Simulation summary

tetragonal SrCr₂As₂ (I4/mmm), (103) slab, Cr-terminated, with As beneath
functional: r²SCAN
on-site magnetic moment μ of the outermost Cr atoms: 3.39 μ_B

Tm3Fe4Ge4 (Immm), (101) surface, ending in half a plane of Tm over Tm and Ge
functional: r²SCAN
remark: 4f moments left out
on-site magnetic moment μ of the outermost Fe atoms: 2.85 μ_B

cubic Ba₃AlO (Pm3̄m), (110) slab, terminated by half a layer of Ba, with BaAlO beneath
functional: r2SCAN+rVV10
on-site magnetic moment μ of the outermost Al atoms: 0.29 μ_B

La2Fe2I (P63/mmc), (10-14) surface, ending in 2 La over Fe2I
functional: r2SCAN+rVV10
on-site magnetic moment μ of the outermost Fe atoms: 2.70 μ_B

orthorhombic Mn₃B (Cmcm), (021) slab, Mn-terminated, with MnB beneath
functional: r²SCAN
on-site magnetic moment μ of the outermost Mn atoms: 3.89 μ_B

tetragonal SrMnGe (P4/nmm), (001) slab, Sr-terminated, with Ge beneath
functional: r²SCAN
on-site magnetic moment μ of the outermost Mn atoms: 4.01 μ_B

Sr2PbO4-type Mn₂GeO₄, (010) slab, O-terminated, with Mn beneath
functional: r2SCAN+U
on-site magnetic moment μ of the outermost Mn atoms: 3.84 μ_B

SrCaCoF7 (Pnma), (100) surface, ending in F over CaF4
functional: r2SCAN+U
on-site magnetic moment μ of the outermost Co atoms: 3.05 μ_B

Y2MgMnO6 (C2/m), (31-1) surface, ending in 2 O over O
functional: r2SCAN+U
on-site magnetic moment μ of the outermost Mn atoms: 2.47 μ_B

hexagonal La₃MnFeS₇ (P6₃), (101̄0) slab, terminated by half a layer of Mn, with S beneath
functional: r²SCAN
on-site magnetic moment μ of the outermost Mn atoms: 3.97 μ_B
on-site magnetic moment μ of the outermost Fe atoms: 3.55 μ_B

orthorhombic MnPd₇ (Cmmm), (041) slab, MnPd₇-terminated, with MnPd₇ beneath
functional: r²SCAN
on-site magnetic moment μ of the outermost Pd atoms: 0.26 μ_B
on-site magnetic moment μ of the outermost Mn atoms: 4.28 μ_B

orthorhombic Ba₃CoRu₂O₉ (Cmcm), (001) slab, terminated by half a layer of Co, with BaO₃ beneath
functional: r2SCAN+U
on-site magnetic moment μ of the outermost Co atoms: 2.33 μ_B
on-site magnetic moment μ of the outermost Ru atoms: 1.29 μ_B